r2SCAN shifted to the HSE06 gap gives LiNb3O8 in No. 8 a refractive index extrapolated to infinite wavelength of 2.09, an electronic dielectric constant of 4.38, a n(589 nm) of 2.16, a long-wavelength birefringence of 0.183, an optical birefringence at 589 nm of 0.207 and a ν_d of 24. r2SCAN predicts that MgNa2S2 in No. 72 has a Mg quadrupolar coupling constant C_Q (absolute value) of 5.28 MHz, a highest Mg NQR frequency of 1.58 MHz, a main component V_zz of the EFG tensor at S of -1.79 ×10²¹ V/m², an electric field gradient asymmetry η at the sulfur nucleus of 0.58, a S quadrupolar coupling constant C_Q (absolute value) of 3.00 MHz and a highest S NQR frequency of 1.58 MHz. PBEsol gives CoHf2N in No. 63 (-2.4% [010] uniaxial strain) a lowest optical-branch frequency at the BZ center (negative for an imaginary mode) of 58.27 1/cm. PET-OMAD-S (machine-learned potential) predicts that CdMg6O7 in No. 71 has a compression modulus of 148 GPa. r2SCAN predicts that Ba2In2O5 in Ima2 has a largest electro-optic tensor element r_ij of 2.57 pm/V, a largest EO figure of merit n³r of 21.5 pm/V and a max. EO figure of merit n³r/ε_r (ε_r parallel to the field) of 1.28 pm/V. r2SCAN predicts that Fe21Al2B6 in Fm-3m has an avg. Bader charge (Fe) of 0.11 e, an avg. Bader charge (Al) of 1.48 e and an avg. Bader charge (B) of -0.89 e. r2SCAN predicts that Al2CoHf in No. 63 has a Fermi-level DOS projected onto Hf 5d orbitals (per eV per Hf atom) of 0.60, a Fermi-level DOS projected onto Co 3d orbitals (per eV per Co atom) of 0.67 and a Fermi-level DOS projected onto Al 3p orbitals (per eV per Al atom) of 0.20. r2SCAN+U+rVV10 predicts that FeAuBr5 in C2/c has a 3d-projected electron count per Fe site in the occupied bands of 6.0, a normalized first moment of the occupied Fe 3d projected density of states about E_F of -6.39 eV, a 5d-projected electron count per Au site in the occupied bands of 9.4, a normalized first moment of the occupied Au 5d projected density of states about E_F of -3.72 eV, a 4p-projected electron count per Br site in the occupied bands of 5.4 and a normalized first moment of the occupied Br 4p projected density of states about E_F of -2.60 eV. r2SCAN predicts that Nb4GaAlC2 in P-6m2 has a ⟨ε_2^inter⟩ (800–2500 nm) of 22. a fit to the RPA's screening (on r2SCAN's bands) gives Zn2AsN3 in Cmc21 a screening wave vector of 1.43 Å⁻¹. r2SCAN+rVV10 predicts that BeF12Sb2 in No. 1 has a distance between the nearest beryllium and fluorine atoms of 1.56 Å and a distance between the nearest antimony and fluorine atoms of 1.85 Å. r2SCAN gives AgHfPt2 in No. 139 a DOS at the Fermi level of 0.32 per eV per atom.